Calculated properties

compound	space group	theory	remark	net moment [μB/formula unit]
FeRhPdZn	F-43m	HISS	-	4.86
Sr4ON2	P2/m	r2SCAN	the magnetic order is undecided	0.05
LiLa2S3	P-3m1	r2SCAN	-	0.00
TiGeSi	C2/c	r2SCAN	-	0.00
ZrTiN2	P4/mmm	r2SCAN	-	0.00
PtHg2	P-62m	LDA	-	0.00
PuAl	P4/mmm	r2SCAN	another spin order may be lower	5.75
TiRhCoTl	F-43m	PBEsol	another spin order may be lower	1.02
Ni2Ir3Pt3	P4/mmm	r2SCAN	the magnetic order is undecided	2.82
CsBaP	F-43m	r2SCAN	-	0.00
FeCo2Ni5	Cmmm	PBEsol+SOC	another spin order may be lower	9.05
orthorhombic LiInSe2	-	r2SCAN+rVV10	-	0.00
Li4EuPt	Pmma	PBE+U	-	0.00
Ca5Al2Si2N8	Pbcn	r2SCAN	-	0.00
ZnGaAsS	R3m	HSE06+D3	-	0.00
Eu2AgCuAs2	P-6m2	SCAN	another spin order may be lower	14.00
La3FeO6	Cmc21	HSE06	-	5.0
FeAu2F8	P21/c	r2SCAN	-	4.00
Zr3Mn3Sn2	P-6m2	PBE	another spin order may be lower	9.48
Fe7Co4Ni3	P4/mmm	r2SCAN	another spin order may be lower	30.30
Co3Zn4	R-3m	LDA	-	3.25
Na2HfReO6	I4/m	r2SCAN	-	0.33
SrCu4O3	P-1	r2SCAN	-	0.00
RbLiSi2O5	P21	r2SCAN	-	0.00